Crystal  Space group  Theory  Result
Ba3Sr3S2Se4  No. 5  DFT-LDA  volume of the conventional unit cell (24 atoms) 730.2 Å³; volume per atom 30.43 Å³
FeNi5  No. 65  MACE-MPA-0 (machine-learned potential)  conventional cell volume (12 atoms) 133.0 Å³
HfTiPd2Cu2Al2  P-4m2  r²SCAN  unit cell volume 119.0 Å³; number of formula units Z 1
MnTaGaC  P-3m1  MACE-MPA-0 (machine-learned potential)  volume of the conventional unit cell (8 atoms) 101.4 Å³
Tl2CsScF6  I4/m  r²SCAN  volume of the conventional unit cell (20 atoms) 403.2 Å³
Sr2ZnP2  No. 72  r²SCAN  cell volume V 501.4 Å³; number of formula units Z 4
manganese disulfide (MnS2)  No. 166  vdW-DF-cx  conventional cell volume (hexagonal axes, 9 atoms) 154.3 Å³
monoclinic strontium aluminate  -  revTPSS  cell volume V (Z = 4) 387.2 Å³
Ga3N2P  No. 5  GGA-PBEsol  unit cell volume 332.3 Å³; number of atoms in the cell 24; volume per atom 13.85 Å³
RbGdCl4  No. 2  r²SCAN  conventional cell volume (Z = 2) 355.3 Å³
magnesium zirconate (MgZrO3)  No. 161  HSE  volume of the unit cell (hexagonal axes, 30 atoms) 343.5 Å³
CsPd2Se3  No. 166  r²SCAN+rVV10  volume of the conventional unit cell (hexagonal axes, 36 atoms) 990.4 Å³
VCu2  No. 191  GGA-PBEsol  volume of the unit cell 35.31 Å³; number of formula units Z 1; volume per atom 11.77 Å³
CI4  Fdd2  PBEsol+D3  cell volume 1441 Å³; number of atoms in the cell 40
BeCdSi2As4  No. 82  r²SCAN  cell volume (Z = 2) 341.9 Å³; volume per atom 21.37 Å³
Hf3ZnN  No. 63  r²SCAN  unit cell volume 325.8 Å³; number of atoms in the cell 20
ZnGaAlO4  No. 74  DFT-LDA  unit cell volume (28 atoms) 271.4 Å³
VPd3Se4  No. 215  HSE  unit cell volume 203.7 Å³; number of atoms in the cell 8
Pb2BiNbO6  No. 25  SevenNet-0 (machine-learned potential)  conventional cell volume 176.8 Å³; number of formula units Z 1
antiperovskite Lu3AlC  No. 221  r²SCAN  conventional cell volume 105.7 Å³; number of formula units Z 1; volume per atom 21.15 Å³
CsCl-type LaHg  Pm-3m  RPBE  cell volume V (2 atoms) 61.15 Å³
C15 ScNi2  -  r²SCAN  unit cell volume 321.1 Å³; number of atoms in the cell 24
AuLuCl4  No. 12  PBE+D3(BJ)  cell volume V (Z = 2) 325.2 Å³
GeSi7  No. 35  Tersoff (force field)  unit cell volume 345.8 Å³; number of formula units Z 2
La2Ga2Pb3  No. 12  r²SCAN  unit-cell volume 809.5 Å³; number of atoms in the cell 28
GaIn3O6  No. 146  GGA-PBE  unit cell volume (hexagonal axes) 372.3 Å³; number of atoms in the cell 30; volume per atom 12.41 Å³
platinum (Pt)  -  DFT-LDA  volume of the unit cell (4 atoms) 58.96 Å³; volume per atom 14.74 Å³
Sc2Co2GeSi  No. 99  r²SCAN+rVV10  unit-cell volume (6 atoms) 91.52 Å³
Sn5GeN8  No. 166  PET-MAD-S 1.6 (machine-learned potential)  unit cell volume (hexagonal axes) 531.0 Å³; number of atoms in the cell 42
orthorhombic LuFeO3  -  r²SCANh  unit cell volume (20 atoms) 217.0 Å³
Ti3VRu4  P4/mmm  GGA-PBEsol  unit-cell volume (Z = 1) 111.1 Å³; volume per atom 13.89 Å³
Li4BN5  P4/mmm  GGA-PBE  volume of the conventional unit cell (10 atoms) 126.3 Å³